formula  space group  theory  calculated band gap [eV]
monoclinic Sn3CuNi3  No. 8  r2SCAN+rVV10  0.00